{"compound": "W3VS8", "space_group": "P-6m2", "method": "r²SCAN+D3(BJ)", "theoretical band gap [eV]": 0.0}
{"compound": "C21H17NO", "space_group": "P21", "method": "hybrid DFT (HSE06)", "theoretical band gap [eV]": 3.7}
{"compound": "yttrium monoaluminate", "space_group": "Pnma", "method": "GW (G0W0 from r²SCAN)", "theoretical band gap [eV]": 8.4}
{"compound": "GaAl₄P₄As", "space_group": "R3m", "system": "fixed GaAl₄P₄Sb cell", "method": "WC", "theoretical band gap [eV]": 1.4}
{"compound": "AgAuSe", "space_group": "Cc", "method": "hybrid DFT (HSE06)", "theoretical band gap [eV]": 1.8}
{"compound": "LuIr", "space_group": "P6₃/mmc", "method": "hybrid DFT (HSE06)", "theoretical band gap [eV]": 0.0}
{"compound": "Sr4BiNTe", "space_group": "I4mm", "method": "hybrid DFT (HSE06)", "theoretical band gap [eV]": 1.3}
{"compound": "ordered MgSe₀.₅S₀.₅", "space_group": "Pmc2₁", "method": "rMGGAC", "theoretical band gap [eV]": 4.4}
{"compound": "TaSi₂C₃(110)", "space_group": "Cmc2₁", "system": "slab thickness = 9.8 Å", "method": "r²SCAN+SOC", "theoretical band gap [eV]": 0.0}
{"compound": "La4SnAs2Te", "space_group": "P2/m", "method": "hybrid DFT (HSE06)", "theoretical band gap [eV]": 0.0}
{"compound": "V₈Pd", "space_group": "I4/mmm", "method": "hybrid DFT (HSE06)", "theoretical band gap [eV]": 0.0}
{"compound": "Na2Ca4ZrNbSi4O17F", "space_group": "P21", "method": "hybrid DFT (HSE06)", "theoretical band gap [eV]": 5.7}
{"compound": "C₁₅H₁₀Cl₂N₂O₂", "space_group": "P1̄", "method": "hybrid DFT (HSE06)", "theoretical band gap [eV]": 2.8}
{"compound": "La₂BiF₁₁", "space_group": "Ibam", "method": "hybrid DFT (HSE06)", "theoretical band gap [eV]": 3.4}
{"compound": "HfTiNi2", "space_group": "R-3m", "method": "DFT (r2SCAN)", "theoretical band gap [eV]": 0.0}
{"compound": "Pb3GeO8", "space_group": "P2", "method": "hybrid DFT (HSE06)", "theoretical band gap [eV]": 0.6}
{"compound": "La8YIn2", "space_group": "Immm", "method": "DFT (r2SCAN)", "theoretical band gap [eV]": 0.0}
{"compound": "La₂SiO₄(CO₃)", "space_group": "P1̄", "method": "hybrid DFT (HSE06)", "theoretical band gap [eV]": 6.3}
{"compound": "Pb₂SnGeTe₄", "space_group": "Cm", "method": "hybrid DFT (HSE06)", "theoretical band gap [eV]": 0.9}
{"compound": "Lu₃BC₃", "space_group": "Cmcm", "method": "hybrid DFT (HSE06)", "theoretical band gap [eV]": 0.0}
{"compound": "CaFe₂B₂", "space_group": "I4/mmm", "method": "HISS", "theoretical band gap [eV]": 0.0}
{"compound": "CaₓSr₁₋ₓMoO₄ (x = 0.25)", "space_group": "I4₁/a", "system": "random-alloy phase", "method": "hybrid DFT (HSE06)", "theoretical band gap [eV]": 5.2}
{"compound": "CeBiHf10O24", "space_group": "P1", "system": "no spin", "method": "DFT (r2SCAN)", "theoretical band gap [eV]": 0.8}
{"compound": "C₆H₁₂CuN₆O₁₀", "space_group": "P1̄", "method": "r²SCAN+rVV10", "theoretical band gap [eV]": 1.5}